Calculated properties

Calculations on N2 Ra1 (No. 15) with r²SCAN yield a vib. free energy (50 K) of 61 meV per atom, a vib. free energy (100 K) of 57 meV per atom, a vib. free energy (200 K) of 40 meV per atom, a vib. free energy (298 K) of 14 meV per atom, a vib. free energy (600 K) of -104 meV per atom and a vib. free energy (1000 K) of -315 meV per atom.
With r²SCAN, we obtain for Pd3Cu (I4/mmm) a volume of 14.2 Å³ per atom.
Calculations on the 193Ir Mössbauer effect in Ca1 Ir1 Mn1 Si2 (No. 119) with r²SCAN yield an iridium isomer shift referenced to metallic iridium of 0.26 mm/s.
Calculations on conduction-band electrons in F2 Sr2 Te2 Zn1 (No. 115) with r²SCAN+SOC yield a (PF/τ)_max (300 K) of 15 ×10¹⁰ W/(m K² s), a (PF/τ)_max (600 K) of 42 ×10¹⁰ W/(m K² s) and a (PF/τ)_max (900 K) of 66 ×10¹⁰ W/(m K² s).
With r²SCAN+U, we obtain for Fe2 Mo3 Na1 O12 (No. 2) a G-modulus of 21.7 GPa, a Young's modulus (Y) of 56.0 GPa, a transverse contraction ratio of 0.29, a calculated density of 3.92 g/cm^3, a bulk modulus under hydrostatic loading of 37.6 GPa and a universal anisotropic index of 3.0.
With HSE, we obtain for Bi2 O1 Sr5 Te1 (No. 123) (at p = 3 GPa) a calculated bandgap energy of 1.28 eV.
Calculations on Li1 O5 S2 Ti2 Y2 (No. 71) with r²SCAN yield an imaginary part of the dielectric constant due to interband transitions at 0.5 eV of 2.0, an imaginary part of the dielectric constant due to interband transitions at 0.75 eV of 4.3, an imaginary part of the dielectric constant due to interband transitions at 1 eV of 4.6, an imaginary part of the dielectric constant due to interband transitions at 1.25 eV of 1.8, an imaginary part of the dielectric constant due to interband transitions at 1.5 eV of 0.23 and an imaginary part of the dielectric constant due to interband transitions at 2 eV of 0.07.
With LDA, we obtain for Heusler Ru2HfSn (Fm-3m) a volume of 15.8 Å³ per atom.
With HSE, we obtain for $\mathrm{Br_{i}}$ diffusion in bulk 2H-WS$_2$ (singly positive) an E$_m$ in the (0 0 1) plane of 0.27 eV.
With PET-OMAD-S (machine-learned potential), we obtain for the $\mathrm{Va_{Si}}^{0}$ defect in Ba3 Ge2 Si2 (No. 71) (relative to the pure elements, supercell of 35 atoms) a formation enthalpy of 0.66 eV.
With r²SCAN, we obtain for Pd1 Zn2 Zr3 (No. 123) (remark: without LO-TO splitting) a highest phonon wavenumber at q = 0 (without LO–TO splitting) of 190 cm⁻¹.
Calculations on Br2 Ca6 H1 N3 (No. 164) with r²SCAN yield a second-order elastic constant C$_{11}$ of 134 GPa, a second-order elastic constant C$_{12}$ of 37.4 GPa, a second-order elastic constant C$_{13}$ of 24.9 GPa, a second-order elastic constant C$_{33}$ of 95.2 GPa, a second-order elastic constant C$_{44}$ of 32.8 GPa and a second-order elastic constant C$_{14}$ of -0.4 GPa.
Calculations on C5 Li1 (No. 65) (spin-orbit: if heavy) with r²SCAN with the coupling to phonons yield a Sommerfeld constant from r2SCAN with any spin-orbit coupling correction included of 3.03 mJ/(mol K²).
Calculations on Mn on Sb's site in Ba2LaSbO6 (R-3) with HSE (remark: further charges may be stable) yield a (+2/0) charge transition level above the VBM of 0.51 eV, a (+2/0) charge transition level below the CBM of 5.34 eV, a (0/-1) charge transition level above the VBM of 0.78 eV, a (0/-1) charge transition level below the CBM of 5.07 eV, a (-1/-2) charge transition level above the VBM of 3.39 eV and a (-1/-2) charge transition level below the CBM of 2.46 eV.
Calculations on Ba1 Mn1 Se3 Sr1 (No. 62) (at a temperature of 300 K) with r²SCAN+rVV10 yield a 50% quantile of the κ$_L$-weighted phonon frequency distribution for a 100 nm grain size of 50 cm⁻¹ and a 90% quantile of the κ$_L$-weighted phonon frequency distribution for a 100 nm grain size of 113 cm⁻¹.
Calculations on Cu1 Mo1 Se4 (No. 2) with HISS (remark: doubtful) yield a calculated E$_g$^dir of 0.623 eV.
Calculations on Mn1 O6 Sr2 Ti1 (No. 225) with r²SCAN+U and HSE06 yield a wavenumber of the most intense infrared band of 236 cm⁻¹, an integrated intensity of the strongest infrared absorption band of 12874 km/mol, a summed IR intensity ΣI_IR of 19722 km/mol and a wavenumber of the highest-lying longitudinal polar phonon of 791 cm⁻¹.
With r²SCAN, we obtain for Ag1 Mn2 Zr3 (No. 123) a Drude plasma energy ħΩ_p of 4.65 eV, a r.m.s. Fermi speed of 4.66 ×10⁵ m/s, a ρλ of 11.3 ×10⁻¹⁶ Ω m², a minimum plasma energy ħω_p of 4.13 eV, a largest principal plasma frequency of 4.89 eV and a resistivity scaling figure of merit ρλ for the best axis of 10.0 ×10⁻¹⁶ Ω m².
With G0W0+BSE, we obtain for H1 S2 V1 (No. 160) (uniaxial ε_[1$\bar{1}$00] = +3%, ε$_⊥$ = 0) an electron–hole binding energy of the lowest direct excitonic state of 0.144 eV and a refractive index at λ = 589 nm from the Bethe–Salpeter equation of 3.998.
Calculations on S1 Se3 Sn8 Te4 (No. 166) (at the lattice parameters of Pb$_8$SSe$_3$Te$_4$) with HSE yield a calculated E$_g$^dir of 0.203 eV.
Calculations on Cs1 Pb2 Rb3 Sb4 (No. 38) with r²SCAN (remark: doubtful) yield a density of states within about 0.2 eV of the Fermi energy of 0.764 states/eV per atom.
Calculations on the $\mathrm{Va_{F}}$ defect in double perovskite Cs$_2$NaScF$_6$ (defect formation energy minimized over growth conditions) with r²SCAN with HSE06 band edges yield a defect formation energy E^f for a mid-gap Fermi level of -1.25 eV.
Calculations on F3 Sc1 (No. 221) with BLYP yield a C$_{33}$ of 225 GPa, a C$_{44}$ of 19.1 GPa and a C$_{66}$ of 19.1 GPa.
Calculations on FrGdPo2 (R-3m) with HSE yield a calculated bandgap energy of 1.65 eV.